Cr3Fe3Ir2N2 (space group Fmmm) | PET-OMat-S (machine-learned potential) | unit cell volume (40 atoms): 444.2 Å³
CsNa2BiBr6 (space group R3) | r2SCAN | unit cell volume (hexagonal axes, Z = 3): 1065 Å³
Hf2GaC (space group R-3m, #166) | PBEsol | unit cell volume (hexagonal axes): 190.0 Å³ | number of atoms in the cell: 12
CsCl-type cesium iodide (space group Pm-3m, #221) | r2SCAN+D3(BJ) | unit cell volume (2 atoms): 95.22 Å³ | volume per atom: 47.61 Å³
MgAl (space group P4/mmm, #123) | MS2 | unit cell volume (Z = 1): 37.69 Å³ | volume per atom: 18.84 Å³
YbHfCo4 (space group F-43m, #216) | r2SCAN | unit cell volume (Z = 4): 339.4 Å³
ZrWTi2Si4 (space group Pmmm, #47) | r2SCAN | unit cell volume: 122.4 Å³ | number of atoms in the cell: 8
RbZrBr3 (space group P6_3/mmc, #194) | PET-OMat-S (machine-learned potential) | unit cell volume (Z = 2): 333.1 Å³ | volume per atom: 33.31 Å³
AgO2 (space group Fd-3m, #227) | PBE | unit cell volume (Z = 16): 756.9 Å³
NbPt2Si3 (space group Pmc2_1, #26) | PET-OMat-S (machine-learned potential) | unit cell volume: 187.2 Å³ | number of formula units Z: 2
Ta2BS2 (space group R-3m) | r2SCAN+rVV10 | unit cell volume (hexagonal axes, 15 atoms): 244.9 Å³
Sr6AgMg (space group Fmmm, #69) | r2SCAN | unit cell volume (32 atoms): 1421 Å³
Hg4Se3S (space group P-43m, #215) | PBE | unit cell volume: 238.0 Å³ | number of formula units Z: 1 | volume per atom: 29.76 Å³
AgBi5Te8 (space group F-43m, #216) | r2SCAN+rVV10 | unit cell volume (Z = 4): 2102 Å³
K2Sc2Bi2S (space group I4/mmm) | r2SCAN+rVV10 | unit cell volume: 432.9 Å³ | number of formula units Z: 2
ThRhAs (space group Pnma, #62) | r2SCAN | unit cell volume (Z = 4): 250.8 Å³
La2Rh4PtSb3 (space group P-4m2, #115) | r2SCAN | unit cell volume: 209.2 Å³ | number of formula units Z: 1 | volume per atom: 20.92 Å³
C12H10S2 (space group P21/c) | rVV10 | unit cell volume (48 atoms): 527.6 Å³ | volume per atom: 10.99 Å³
Bi2Ga4O9 (space group Pbam) | r2SCAN | unit cell volume (30 atoms): 392.7 Å³
half-Heusler LiInSn (space group F-43m) | MACE-MPA-0 (machine-learned potential) | unit cell volume (Z = 4): 310.2 Å³
TmAgSn (space group P6_3mc, #186) | r2SCAN | unit cell volume (Z = 2): 138.1 Å³
Zr2NbC2 (space group C2/c) | PET-OMat-S (machine-learned potential) | unit cell volume (20 atoms): 298.7 Å³
BiSb5Se6 (space group P3m1) | MACE-MPA-0+D3(BJ) (machine-learned potential) | unit cell volume: 326.3 Å³ | number of formula units Z: 1
LiSbBr4 (space group Pnna, #52) | r2SCAN+rVV10 | unit cell volume: 755.3 Å³ | number of formula units Z: 4
zinc metatitanate (ZnTiO3) (space group Cmc2_1, #36) | MACE-MPA-0 (machine-learned potential) | unit cell volume (Z = 4): 219.5 Å³
MgZr5 (space group P-62m, #189) | r2SCAN | unit cell volume: 138.5 Å³ | number of atoms in the cell: 6
ZnScAlSSe3 (space group P1) | PBEsol | unit cell volume (Z = 1): 173.4 Å³
ordered Sn0.75Ge0.25 (space group P-4m2, #115) | GFN1-xTB (tight binding) | unit cell volume: 124.2 Å³ | number of atoms in the cell: 4 | volume per atom: 31.05 Å³
MgZnZr4O10 (space group Amm2, #38) | SevenNet-0 (machine-learned potential) | unit cell volume: 448.1 Å³ | number of formula units Z: 2 | volume per atom: 14.00 Å³
Y2PdAl (space group P4/mmm, #123) | r2SCAN | unit cell volume (4 atoms): 90.04 Å³ | volume per atom: 22.51 Å³
BaPbTi2O6 (space group I4mm, #107) | MACE-MPA-0 (machine-learned potential) (remark: doubtful: it relaxed to a cell whose proportions differ from the given one's by over 8%) | unit cell volume (20 atoms): 276.9 Å³
TbCoB4 (space group Pbam, #55) | PBE | unit cell volume (Z = 4): 229.0 Å³ | volume per atom: 9.540 Å³